First-principles data

Compound, Space group, Theory, Remark, Heat of formation [eV/atom], experimental value
MgAu2Zn, Fm-3m, DFT-r2SCAN, -, -0.43, -
BaAu2SiS4, C2221, r2SCANh, -, -1.03, -
SrBiO2F, P21/m, DFT-r2SCAN, -, -2.53, -
CsCu2H3, Cmcm, DFT-r2SCAN, -, -0.10, -
SnP4O11, P-1, DFT-r2SCAN, -, -2.11, -
CsKLi2Sn2S4, Cm, N12, doubtful: it includes the strain energy of another functional's geometry, -0.86, -
MnSb10Te7, P-3m1, r2SCAN+rVV10, -, -0.12, -
VIr5, P4/mmm, WC, doubtful: it includes the strain energy of another functional's geometry, -0.18, -
GaB2As3, Imm2, MACE-MPA-0 (machine-learned potential), -, 0.05, -
silver aluminum sulfide, R-3m, DFT-r2SCAN, -, -0.87, -
ScZrNiSi2, C2/m, DFT-r2SCAN, -, -0.94, -
Ti5AgSb3, P63/mcm, DFT-r2SCAN, -, -0.47, -
Na2NpSbSe4, P2/m, r2SCAN+rVV10, -, -1.22, -
CaAuAl6, P4/mmm, MACE-MPA-0 (machine-learned potential), -, -0.28, -
Mn3Co4Pt3, P3m1, vdW-DF2, "doubtful: the run may have ended in a false, metastable or unconverged electronic or spin state", 0.05, -
PbLa3O2, I4/mmm, DFT-r2SCAN, -, -2.38, -
NdAgOS, P4/nmm, DFT-HSE06, -, -2.04, -
YHf5N6, C2/m, DFT-r2SCAN, -, -1.90, -
CaZr2Zn9, R-3m, DFT-r2SCAN, -, -0.31, -
In8SeS5Cl6, P31m, r2SCAN+rVV10, -, -0.99, -
Cs2Mg8Te9, Pm-3m, r2SCAN+rVV10, -, -1.07, -
Sr2Pd3In, R-3m, DFT-r2SCAN, -, -0.68, -
lanthanum copper oxysulfide, P4/nmm, PBE0, -, -2.25, -
Ba2Zn2SiPb, P-6m2, vdW-DF, -, -0.45, -
CdHgZn2Te4, P-42m, MACE-MPA-0+D3(BJ) (machine-learned potential), -, -0.29, -
Cs3VO4, Pnma, DFT-r2SCAN, -, -2.36, -
Na3Pu2SbTe6, C2/m, r2SCAN+rVV10, -, -1.08, -
HfPd3Au2, Cmmm, DFT-r2SCAN, -, -0.60, -
orthorhombic copper germanium selenide, Imm2, r2SCAN-L, doubtful: it includes the strain energy of another functional's geometry, -0.26, "formation enthalpy = -174.5 kJ/mol (298 K, EMF)"
Ba2HgO2Cl2, C2/m, optB86b-vdW, -, -2.27, -
Pu2Tc2Ge2C, C2/m, DFT-r2SCAN, -, -0.50, -
HfVZn2, P3m1, DFT-r2SCAN, -, -0.17, -